{"formula": "RhTe2", "sg": "#205", "xc": "r2SCAN", "ΔHf [eV/atom]": -0.43}
{"formula": "SrCaF4", "sg": "Pmn21", "xc": "r2SCAN", "ΔHf [eV/atom]": -4.20}
{"formula": "Ca3N", "sg": "#148", "xc": "r2SCAN", "ΔHf [eV/atom]": -0.65}
{"formula": "antiperovskite Sc3InC", "sg": "#221", "xc": "r2SCAN", "ΔHf [eV/atom]": -0.86}
{"formula": "KCuP", "sg": "#194", "xc": "PET-OMAD-S (machine-learned potential)", "ΔHf [eV/atom]": -0.23}
{"formula": "KMo2Br7", "sg": "#42", "xc": "r2SCAN+rVV10", "ΔHf [eV/atom]": -0.99}
{"formula": "NaCd2InTe4", "sg": "#121", "xc": "HSE06", "ΔHf [eV/atom]": -0.65}
{"formula": "SrInGaAs2", "sg": "#164", "xc": "r2SCAN+rVV10", "ΔHf [eV/atom]": -0.77}